First-principles data

| formula | space group | system | method | remark | result |
|---|---|---|---|---|---|
| β-Si3N4 | - | H interstitial adjacent to Ti at the Si position (H_i–Ti_Si) | HSE06 | some electrons of Ti_Si–H_i(-3) may be the host's own | (3-/2-) level relative to the valence band maximum 5.65 eV; (3-/2-) level's depth below the conduction band minimum 0.13 eV |
| 3C-SiC | - | C on the Si site adjacent to Al at the Si position (CSi–AlSi) | r2SCAN | - | (-/0) level relative to the valence band maximum 0.22 eV |
| ordered Mg0.125Zn0.875Se | F-43m | Zn self-interstitial (Zn_i) | r²SCAN with HSE06 band edges | further charges may be stable | (0/2+) level relative to the valence band maximum 1.99 eV; (0/2+) level's depth below the conduction band minimum 0.50 eV |
| a-HfO2 | - | Zn at the Hf position (ZnHf), mean over sites | r2SCAN | the same calculation in HSE06 failed its lab check; a learned potential made the glass | (-/0) level relative to the valence band maximum 1.05 eV; (2-/-) level relative to the valence band maximum 0.46 eV; (2-/0) level relative to the valence band maximum 0.76 eV |
| LaAuO | P4/nmm | F on O's site | HSE06 | The perfect crystal gains by a distortion that a defect or a carrier set off in another calculation, so it is probably unstable at 0 K, and these numbers are for the undistorted form | (0/+) level relative to the valence band maximum 0.38 eV; (0/+) level's depth below the conduction band minimum 0.00 eV |
| Ba2NdSbO6 | R-3 | Si at the Sb position (SiSb) | HSE06 | 4f levels left out | (-/0) level relative to the valence band maximum 1.35 eV; (-/0) level's depth below the conduction band minimum 4.38 eV |
| MgBeS2 | I-42d | Fe on Mg's site | HSE06 | - | (0/+) level relative to the valence band maximum 0.87 eV; (0/+) level's depth below the conduction band minimum 3.31 eV; (-/0) level relative to the valence band maximum 3.74 eV; (-/0) level's depth below the conduction band minimum 0.44 eV |
| ordered Cd0.25Zn0.75Se | Amm2 | Li at the Cd position (LiCd) | r²SCAN+rVV10 with HSE06 band edges | - | (-/0) level relative to the valence band maximum 0.06 eV; (-/0) level's depth below the conduction band minimum 1.97 eV |
| Al2Ge2O7 | C2/c | O vacancy, site 4e at 0 0.67 0.25 | HSE06 | - | (0/2+) level relative to the valence band maximum 2.32 eV; (0/2+) level's depth below the conduction band minimum 3.30 eV; (-/0) level relative to the valence band maximum 5.20 eV; (-/0) level's depth below the conduction band minimum 0.42 eV |
| AgCuAl2Se4 | I-42m | Gd at the Ag position (GdAg) | r²SCAN with HSE06 band edges | 4f levels left out | (0/2+) level relative to the valence band maximum 1.25 eV; (0/2+) level's depth below the conduction band minimum 0.50 eV |
| thortveitite-type Lu2Si2O7 | - | As at the Si position (AsSi) | HSE06 | - | (-/+) level relative to the valence band maximum 3.96 eV; (-/+) level's depth below the conduction band minimum 2.57 eV; (3-/-) level relative to the valence band maximum 6.17 eV; (3-/-) level's depth below the conduction band minimum 0.37 eV |
| BaMg2P2 | P-3m1 | C at the P position (CP) | HSE06 | - | (0/+) level relative to the valence band maximum 0.20 eV; (0/+) level's depth below the conduction band minimum 1.59 eV; (-/0) level relative to the valence band maximum 0.76 eV; (-/0) level's depth below the conduction band minimum 1.02 eV |